DFT results

Crystal & Space group & Functional & Long-wave birefringence by independent particles & Long-wave refractive index by independent particles \\
\hline
monoclinic vanadium sesquioxide & - & r²SCAN+U with independent particles and r²SCAN+U's gap, at long wavelengths & 0.514 & 2.77 \\
rhombohedral Ba3 O9 W2 & No. 167 & r²SCAN with independent particles and HSE06's gap, at long wavelengths & 0.102 & 2.02 \\